Simulation summary

compound  symmetry  system  theory  result  experimental value
tetragonal Ba4Ge3O10  I4/mmm  -  HSE06  theoretical smallest direct gap 2.301 eV  -
CsCl-type thallium(I) chloride  -  -  an optimally tuned hybrid (PBE-based)  tuned share of exact exchange at short range 35.9 %; spread of the Wannier function that it's tuned on 2.12 Å²  -
monoclinic strontium magnesium fluoride (SrMgF4)  C2/c  -  r2SCAN  net magnetic moment 0.00 μB per atom  -
monoclinic In3Au2Y2  C2/m  -  r2SCAN  electrons per atom (filled shells, Y 4d) 2.0; band centre from the Fermi level (filled shells, Y 4d) -2.27 eV; electrons per atom (filled shells, Au 5d) 9.5; band centre from the Fermi level (filled shells, Au 5d) -5.23 eV; electrons per atom (filled shells, In 5s) 1.1; band centre from the Fermi level (filled shells, In 5s) -6.09 eV  -
hexagonal NbIr2Ba3O9  P63/mmc  -  r2SCAN  energy above hull 5 meV/atom; cohesive energy 5.86 eV/atom; density 8.33 g/cm³; formation energy with spin-orbit coupling -2.382 eV/atom  -
monoclinic Sr2CN2I2  C2/m  -  r2SCAN+rVV10  shear modulus 7.6 GPa; Young's modulus 19.8 GPa; Poisson ratio 0.30; density 4.06 g/cm³; hydrostatic bulk modulus 4.5 GPa; universal anisotropy index 23  -
15R-SiC  R3m  -0.8% biaxial strain in the (11-20) plane  MACE-MPA-0 (machine-learned potential)  lowest optical phonon at the zone centre (negative if imaginary) 156.9 cm⁻¹  -
orthorhombic RhY2B6  Pbam  -  r2SCAN  reflectance (450 nm) 44 %; reflectance (550 nm) 44 %; reflectance (633 nm) 44 %; reflectance (650 nm) 44 %  -
orthorhombic vanadium(III) oxyfluoride (VOF)  Pnma  (001) facet, 10.3-Å-thick slab  HSE06  theoretical band gap 1.66 eV  -
cubic sodium oxide (Na2O)  Fd-3m  -  HSE06  density 0.842 g/cm³; mean distance to the nearest neighbour 2.149 Å; lattice constant a 9.925 Å; mean distance from the Na site to its 2 nearest neighbours 2.149 Å  Na2O (Fm-3m): density = 2.395 g/cm³
trigonal IrKRbF6  P312  -  HSE06  sizes of the largest moments within atomic spheres (Ir) 0.55 μB  -
tetragonal Au4AgPd3  I4/mmm  -  r2SCAN  formation energy -0.12 eV per atom  -